DFT results

At the self-consistent phonons (a learned potential corrected by r²SCAN, on DFT's structure as the potential relaxed it when warm) level, chalcopyrite ZnSnAs2 (I-42d) (temperature: 300) shows a vibrational free energy at room temperature from SCPH with an r2SCAN-corrected potential of -30.3 meV per atom, a SCPH phonon entropy Sph(300 K) from an ML potential with an r²SCAN correction of 144.4 J/(mol K), a lowest temperature of dynamical stability from SCPH with an r2SCAN-corrected MLIP of 0.0 K and a degree of anharmonicity σ at room temperature from SCPH with a machine-learned potential corrected to r2SCAN, neglecting zero-point vibrations of 0.19. In experiments on ZnSnAs2 (I-42d), the standard entropy is 163.7 J/(mol K).
At the r²SCAN level, Y₂FeSi₂ (Immm, orthorhombic) shows a convex hull distance ΔE_hull of 65 meV per atom, a cohesion energy of 5.10 eV atom⁻¹, a DOS at the Fermi level of 0.46 per eV per atom, a band-structure Sommerfeld coefficient γ_band of 5.40 mJ/(mol K²) and a ρ of 4.90 g cm⁻³.
According to r²SCAN, La5Ta2O12 (C2/m) has an isochoric molar heat capacity at 50 K of 72 J/(mol K), an isochoric molar heat capacity at 100 K of 182 J/(mol K), an isochoric molar heat capacity at 200 K of 325 J/(mol K), an isochoric molar heat capacity at 298 K of 390 J/(mol K), an isochoric molar heat capacity at 600 K of 450 J/(mol K) and an isochoric molar heat capacity at 1000 K of 466 J/(mol K).
According to r²SCAN, Tl₃BO₃ (P6₃/m, hexagonal) has a vibrational entropy S_vib at T = 50 K of 57.4 J/(mol K), a vibrational entropy S_vib at T = 100 K of 116.2 J/(mol K), a vibrational entropy S_vib at T = 200 K of 193.2 J/(mol K), a vibrational entropy S_vib at T = 298 K of 245.0 J/(mol K), a vibrational entropy S_vib at T = 600 K of 349.3 J/(mol K) and a vibrational entropy S_vib at T = 1000 K of 433.3 J/(mol K).
At the GGA-PBEsol level, ScAlIr₂ (P4/mmm, tetragonal) shows an average linear thermal expansion coefficient at room temperature of 7.917 ppm/°C, a Grüneisen γ(300 K) of 1.961, a heat capacity at room temperature under constant pressure of 92.40 J/(mol K) and a S at 298.15 K of 115.52 J/(mol K).
At the r²SCAN level, LiTb₅Sn₃ (P6₃/mcm, hexagonal) shows a convex hull distance ΔE_hull of 68 meV per atom, a DOS at the Fermi level of 0.57 per eV per atom, a band-structure Sommerfeld coefficient γ_band of 12.15 mJ/(mol K²), a ρ of 7.96 g cm⁻³, a total magnetic moment without the 4f contribution of 2.96 μB per formula unit and a formation enthalpy with spin-orbit coupling of -0.692 eV atom⁻¹.
At the r²SCAN level, ZrAsTe (Immm, orthorhombic) shows a convex hull distance ΔE_hull of 0.0 meV per atom, a cohesion energy of 4.63 eV atom⁻¹, a DOS at the Fermi level of 0.12 per eV per atom, a band-structure Sommerfeld coefficient γ_band of 0.87 mJ/(mol K²), a ρ of 6.74 g cm⁻³ and a formation enthalpy with spin-orbit coupling of -1.015 eV atom⁻¹.
According to r²SCAN, La₄Sb₃O₄ (Amm2, orthorhombic) has a convex hull distance ΔE_hull of 8 meV per atom, a cohesion energy of 5.85 eV atom⁻¹, a DOS at the Fermi level of 0.13 per eV per atom, a band-structure Sommerfeld coefficient γ_band of 3.3 mJ/(mol K²), a ρ of 6.30 g cm⁻³ and a formation enthalpy with spin-orbit coupling of -2.697 eV atom⁻¹.
According to r²SCAN, Zr4Zn3Al (P4/mmm) has a convex hull distance ΔE_hull of 46 meV per atom, a cohesion energy of 4.18 eV atom⁻¹, a DOS at the Fermi level of 0.58 per eV per atom, a band-structure Sommerfeld coefficient γ_band of 10.88 mJ/(mol K²) and a ρ of 6.58 g cm⁻³.
At the r²SCAN level, CaRuIn₄ (Cmcm, orthorhombic) shows a convex hull distance ΔE_hull of 123 meV per atom, a cohesion energy of 3.28 eV atom⁻¹, a DOS at the Fermi level of 0.64 per eV per atom, a band-structure Sommerfeld coefficient γ_band of 9.06 mJ/(mol K²) and a ρ of 7.10 g cm⁻³.
According to PBEsol+DMFT, Ti₂FeAl₃ (10-10) (P6₃/mmc, hexagonal) (13.1 Å thick layer) has an electronic specific heat coefficient of 27.864 mJ/(mol K²).
At the r²SCAN+rVV10 level, amorphous Sb39Se61 (remark: a learned potential made the glass) shows a vibrational entropy at 300 K of 5.41 k_B per atom and an energy of zero-point motion of 21.7 meV per atom.
At the r²SCAN, harmonic, at constant volume level, CaCu₃Zn₂ (P6/mmm, hexagonal) shows a CV(298 K) from r2SCAN harmonic phonons of 142.8 J/(mol K).
At the PBEsol+DMFT level, VCrMnGe (F-43m, cubic) shows an electronic specific heat coefficient of 19.176 mJ/(mol K²).
At the r²SCAN level, CaPd₂Ge (Cmcm, orthorhombic) shows a convex hull distance ΔE_hull of 70 meV per atom, a cohesion energy of 4.26 eV atom⁻¹, a DOS at the Fermi level of 0.38 per eV per atom, a band-structure Sommerfeld coefficient γ_band of 3.56 mJ/(mol K²) and a ρ of 7.23 g cm⁻³.
According to r²SCAN+rVV10, La₂AgAlTe₅ (Cmc2₁, orthorhombic) has an isochoric molar heat capacity at 50 K of 120.6 J/(mol K), an isochoric molar heat capacity at 100 K of 179.1 J/(mol K), an isochoric molar heat capacity at 200 K of 209.7 J/(mol K), an isochoric molar heat capacity at 298 K of 216.9 J/(mol K), an isochoric molar heat capacity at 600 K of 222.3 J/(mol K) and an isochoric molar heat capacity at 1000 K of 224.1 J/(mol K).